First-principles data

WMo3SSe7 (space group Cm, No. 8); PBE+D3(BJ); volume of the conventional unit cell (24 atoms): 465.3 Å³; volume per atom: 19.39 Å³
Hg2Sn2STe3 (space group Pmmm, No. 47); PET-OMAD-S (machine-learned potential); volume of the conventional unit cell: 216.2 Å³; number of formula units Z: 1
Fe2As (space group P4/nmm, No. 129); r2SCAN0; cell volume: 88.56 Å³; number of formula units Z: 2
SrCd3Au4 (space group P3m1, No. 156); GGA-PBEsol; cell volume V (Z = 1): 175.3 Å³; volume per atom: 21.92 Å³
Ti6VZn3Ga6Al12 (space group R-3); r²SCAN; volume of the unit cell (hexagonal axes, 84 atoms): 1270 Å³; volume per atom: 15.12 Å³
NH4Ga3F9 (space group P6_3mc, No. 186); GGA-PBEsol; volume of the conventional unit cell (Z = 2): 365.8 Å³; volume per atom: 10.76 Å³
CoNiGe2Si2 (space group R3m, No. 160); GGA-PBEsol; cell volume (hexagonal axes): 247.1 Å³; number of formula units Z: 3
Ca4SrTe5 (space group R-3m, No. 166); GGA-PBEsol; volume of the conventional unit cell (hexagonal axes, 30 atoms): 966.3 Å³
GaAl3N3Sb (space group Cm, No. 8); MACE-MPA-0 (machine-learned potential) (remark: doubtful: it relaxed to a cell whose proportions differ from the given one's by over 8%); cell volume (16 atoms): 265.9 Å³
SnGe (space group F-43m, No. 216); LDA; cell volume (8 atoms): 226.3 Å³
ReSTe (space group R3m, No. 160); PBE+D3(BJ); cell volume (hexagonal axes): 180.6 Å³; number of formula units Z: 3
Ta2FeCu (space group P4/mmm, No. 123); GGA-PBEsol; unit cell volume (4 atoms): 57.17 Å³
CaFeAl9 (space group P6_3/mmc, No. 194); r²SCAN; conventional cell volume (22 atoms): 384.6 Å³
Ba3RhC3N3 (space group P6_3/m, No. 176); r²SCAN; unit cell volume (20 atoms): 433.0 Å³
LiGaS2 (space group I-42d, No. 122); r²SCAN; conventional cell volume: 319.7 Å³; number of atoms in the cell: 16
AgInS2 (space group P2_1/m, No. 11); r²SCAN; cell volume V: 181.8 Å³; number of formula units Z: 2
(P2Cl2)(AsCl3)4 (space group P-1, No. 2); rev-vdW-DF2; unit cell volume: 612.0 Å³; number of formula units Z: 1
LaScPtNiZn4 (space group Amm2, No. 38); r2SCAN+rVV10; cell volume (Z = 2): 281.5 Å³; volume per atom: 17.59 Å³
SiSn2GeO8 (space group Cmm2, No. 35); r²SCAN; cell volume: 246.3 Å³; number of atoms in the cell: 24
B2 HgTe; MACE-MPA-0 (machine-learned potential); unit cell volume: 55.79 Å³; number of formula units Z: 1
Hf6FeGa2 (space group P-62m, No. 189); r²SCAN; unit cell volume (9 atoms): 171.8 Å³
Ge5SSe2Te2 (space group R3m, No. 160); optB86b-vdW; unit-cell volume (hexagonal axes): 726.1 Å³; number of atoms in the cell: 30
YBC (space group Pnnm, No. 58); r²SCAN; cell volume: 169.9 Å³; number of formula units Z: 4
ScZrSi2Sb2 (space group P4mm, No. 99); r²SCAN; cell volume V: 123.2 Å³; number of formula units Z: 1